DFT results

| Formula | Symmetry | System | Method | Remark | Calculated band gap [eV] |
|---|---|---|---|---|---|
| ZrNi2Cu | P4/mmm | on the lattice of TiNi2Cu | DFT-HSE06 | - | 0.0 |
| tetragonal Ge<sub>4</sub>SiO<sub>4</sub>Te<sub>2</sub>S<sub>4</sub> | I-4, No. 82 | - | r2SCANh | - | 3.2 |
| tetragonal NbVC | P4/nmm, No. 129 | - | HISS | - | 0.0 |
| orthorhombic Ti<sub>3</sub>AlGeSi<sub>4</sub> | Cmc2<sub>1</sub>, No. 36 | - | DFT-r2SCAN | - | 0.0 |
| monoclinic C<sub>8</sub>H<sub>10</sub>O<sub>4</sub> | P2<sub>1</sub>, No. 4 | - | r2SCAN+D3(BJ)-ATM | - | 5.4 |
| cubic ordered NiGa<sub>0.5</sub>Al<sub>0.5</sub> | Fm-3m, No. 225 | - | MS-PBEl | - | 0.0 |
| monoclinic RbCuTeBr<sub>6</sub> | C2, No. 5 | - | r2SCAN+rVV10 | - | 1.4 |
| rhombohedral Ag<sub>2</sub>TiTeO<sub>6</sub> | R3, No. 146 | - | DFT-HSE06 | - | 2.4 |
| rhombohedral Mn<sub>2</sub>AsTe<sub>2</sub> | R-3m, No. 166 | - | DFT-HSE06 | - | 0.0 |
| Co4RhAl5 | P4/mmm | - | DFT-r2SCAN | - | 0.0 |
| phenakite-type FLiBe | - | - | LAK | - | 8.2 |
| chromium ruthenium oxide CrRuO4 | C2/m, #12 | - | r2SCAN+U | - | 0.0 |
| MgIn2N2 | R-3m | - | DFT-HSE06 | - | 1.1 |
| monoclinic Sr<sub>2</sub>FeAuO<sub>6</sub> | C2/m, No. 12 | - | DFT-HSE06 | - | 2.0 |
| rhombohedral Sn<sub>6</sub>CSi<sub>3</sub> | R3m, No. 160 | - | DFT-HSE06 | - | 0.0 |
| orthorhombic ordered Mg<sub>0.75</sub>Zn<sub>0.25</sub>O | Pmmm, No. 47 | +1% biaxial strain in the (100) plane | HSE06@PBE | - | 4.8 |
| orthorhombic ordered ZnS<sub>0.2</sub>Te<sub>0.8</sub> | Imm2, No. 44 | - | DSH | - | 2.3 |
| hexagonal chromium nitride | P6<sub>3</sub>/mmc, No. 194 | - | DFT-HSE06 | - | 1.2 |
| NbPd4 | I4/m | - | DFT-PBEsol | - | 0.0 |
| rhombohedral ordered Ta<sub>1.5</sub>Nb<sub>1.5</sub>Te | R32, No. 155 | 1 + 1 superlattice | HSEsol | - | 0.0 |
| orthorhombic cobalt(III) phosphate | Pca2<sub>1</sub>, No. 29 | - | DFT-HSE06 | - | 3.0 |
| Cs3Rb3Bi2 | P3m1 | - | r2SCAN+rVV10 | - | 0.2 |
| orthorhombic LaMgGaTe<sub>4</sub> | Pnma, No. 62 | - | DD-r2SCANH with spin-orbit coupling | - | 1.7 |
| hexagonal SrTmSi<sub>4</sub>N<sub>7</sub> | P6<sub>3</sub>mc, No. 186 | - | DFT-r2SCAN | 4f levels left out | 3.6 |
| orthorhombic WMo<sub>2</sub>Ru<sub>5</sub> | Fmm2, No. 42 | - | DFT-r2SCAN | - | 0.0 |
| Ga5P4Sb | Imm2 | on the lattice of In5P4Sb | r2SCANh | - | 0.0 |
| KCuO2 | Cmcm | - | DFT-r2SCAN | - | 1.3 |
| Cd4ZnSeTe4 | R3m | - | TASK | - | 1.6 |
| strontium lanthanum ruthenium oxide Sr2LaRuO6 | P-1, #2 | - | mBJ | not the ground state | 1.8 |
| SrRhCuAs2 | I-4m2 | - | DFT-HSE06 | - | 0.0 |
| tetragonal BaGa<sub>2</sub>SnO<sub>6</sub> | P4/mmm, No. 123 | - | MS-PBEl | - | 0.0 |
| monoclinic Cu<sub>2</sub>GeO<sub>3</sub> | Cc, No. 9 | - | B3LYP | - | 2.0 |